DFT results

the sodium lead cadmium chloride Na2PbCdCl6 (R3) was studied in SevenNet-l3i5 (machine-learned potential), where its unit cell volume (hexagonal axes, Z = 3) equals 834.1 Å³.
the cadmium chloride CdCl2 (P4/nmm) was studied in HSE06+D3, where its cell volume V (6 atoms) equals 136.4 Å³ and its volume per atom equals 22.74 Å³.
BeGe2MgP4 (C2) was studied in hybrid DFT (HSE06), where its conventional cell volume (16 atoms) equals 313.4 Å³.
B2GaN2Sb (Cm) was studied in rVV10, where its unit cell volume (Z = 2) equals 232.7 Å³.
Within EAM (force field), the Pt-Cu compound Pt3Cu2 (R-3m) is found to have a unit-cell volume (hexagonal axes) of 205.8 Å³, a number of formula units Z of 3 and a volume per atom of 13.72 Å³.
Within SevenNet-l3i5 (machine-learned potential), the Ca-Pt-Al compound CaPt2Al (P4/mmm) is found to have a cell volume (4 atoms) of 70.42 Å³.
Within SevenNet-0 (machine-learned potential), the barium titanium tin oxide Ba2TiSnO6 (P4/mmm) is found to have a unit cell volume of 138.9 Å³ and a number of atoms in the cell of 10.
Within SevenNet-0 (machine-learned potential), the Mn-Fe-Pt compound MnFePt (P3m1) is found to have a conventional cell volume of 37.90 Å³, a number of formula units Z of 1 and a volume per atom of 12.63 Å³.
AgAs5Si3 (P21/c) was studied in r2SCAN+rVV10, where its unit cell volume (72 atoms) equals 1612 Å³.
Within DFT (r2SCAN), the indium tungsten nitride In2WN2 (P-6m2) is found to have a unit-cell volume of 76.80 Å³, a number of formula units Z of 1 and a volume per atom of 15.36 Å³.
ordered GaTe0.25Se0.5S0.25 (P3m1) was studied in PBE+D3(BJ), where its conventional cell volume (8 atoms) equals 201.2 Å³.
Within DFT-PBEsol, the Rh-Co-Ni compound Rh4Co5Ni (P-6m2) is found to have a cell volume V of 118.6 Å³ and a number of atoms in the cell of 10.
changchengite (BiIrS) was studied in DFT-PBEsol, where its conventional cell volume equals 230.7 Å³, its number of formula units Z equals 4 and its volume per atom equals 19.22 Å³.
TiTa3Nb4 (P4/mmm) was studied in DFT (r2SCAN), where its unit cell volume (Z = 1) equals 143.3 Å³ and its volume per atom equals 17.91 Å³.
Within DFT (r2SCAN), CdAs2O6 (P-31m) is found to have a unit cell volume (Z = 1) of 99.72 Å³.
Mg4NbOS4 (Cm) was studied in hybrid DFT (HSE06), where its conventional cell volume (Z = 2) equals 319.6 Å³.
ordered Ta0.5Nb0.5C (R-3m) was studied in DFT-PBEsol, where its unit cell volume (hexagonal axes) equals 131.9 Å³ and its number of atoms in the cell equals 12.
CsNaI2 (P-3m1) was studied in MACE-MPA-0 (machine-learned potential), where its cell volume equals 184.9 Å³ and its number of formula units Z equals 1.
Within rev-vdW-DF2, Hf5S2Se10Zr (P1) is found to have a unit-cell volume (18 atoms) of 440.4 Å³.
the Zr-Ga compound ZrGa (P4/mmm) was studied in DFT (r2SCAN), where its cell volume V equals 37.36 Å³ and its number of atoms in the cell equals 2.
InGaTe2 (P-6m2) was studied in PBE+D3(BJ), where its unit-cell volume equals 258.4 Å³ and its number of atoms in the cell equals 8.
Within DFT (r2SCAN), K6MgSi8 (Pa-3) is found to have a cell volume (Z = 4) of 2020 Å³.
ordered Ti0.75Zr0.25O2 (P-42m) was studied in SevenNet-l3i5 (machine-learned potential), where its conventional cell volume equals 125.5 Å³ and its number of atoms in the cell equals 12.
Within DFT-PBE, the samarium platinum nickel phosphide Sm2Pt6Ni2P (Amm2) is found to have a conventional cell volume (Z = 2) of 380.2 Å³.